Computed values

* Y7O6F9 (space group C2): DFT-r2SCAN volume of the conventional unit cell 1157 Å³, number of atoms in the cell 88
* Na3PtAg2Sn3 (space group P-62m): DFT-r2SCAN cell volume (9 atoms) 203.0 Å³
* Fe2NiPt5 (space group I4/mmm): EAM (force field) cell volume V (Z = 2) 213.7 Å³
* V6AlGa (space group P-4m2): SevenNet-0 (machine-learned potential) unit cell volume (16 atoms) 221.0 Å³
* Cs4ZnCdSb2H2 (space group Pm): DFT-PBEsol cell volume 356.4 Å³, number of atoms in the cell 10
* TaN (tantalum(III) nitride) (space group P63mc): DFT-PBE cell volume V (Z = 2) 52.52 Å³
* PtHg2GaPb2 (space group R-3m): DFT-PBE cell volume (hexagonal axes) 474.5 Å³, number of atoms in the cell 18
* In2GaP3 (space group P-4m2): DFT-PBEsol unit cell volume (Z = 2) 282.5 Å³, volume per atom 23.54 Å³